Calculated properties

| Crystal | Space group | Method | Remark | Magnetic moment [μB/formula unit] |
|---|---|---|---|---|
| cadmium titanium niobium oxide (CdTiNb₂O₈) | P2 | r²SCAN | - | 0.00 |
| barium zirconium nitride (BaZrN₂) | I-42d | r²SCAN | - | 0.00 |
| TiV₃Co₈Sn₄ intermetallic | Pm-3m | WC | doubtful: the smearing may have much effect on the result; another spin order may be lower | 10.68 |
| AcSbS₃ | I4/mcm | r²SCAN+rVV10 | - | 0.00 |
| strontium aluminum hydride (SrAlH₃) | P2₁/m | HSE | - | 0.00 |
| yttrium iron arsenide (YFe₄As₂) | P4₂/mnm | PBEsol+SOC | - | 2.35 |
| hafnon (hafnium orthosilicate) | - | r²SCAN | - | 0.00 |
| indium(II) telluride-I | - | r²SCAN | - | 0.00 |
| LiTaO₂F₂ | I-4m2 | r²SCAN+rVV10 | - | 0.00 |
| calcium iron fluoride (CaFeF₆) | Cc | r²SCAN+U | the magnetic order is undecided | 4.0 |
| W₁₀Ge₁₀Si₉ | I4/mmm | r²SCAN | - | 0.00 |
| SrAs₂O₆ | P-31m | r²SCAN | - | 0.00 |
| samarium magnesium aluminum sulfide (Sm₃MgAlS₇) | P6₃ | HSE | 4f moments left out | 0.00 |
| barium hafnium telluride (BaHfTe₃) | P6₃mc | HSEsol | - | 0.00 |
| chromium platinum nickel phosphide (CrPt₄NiP) | P4/mmm | GGA-PBEsol | another spin order may be lower | 3.10 |
| Hf2Ti6N8Te | P-4m2 | r²SCAN | - | 0.00 |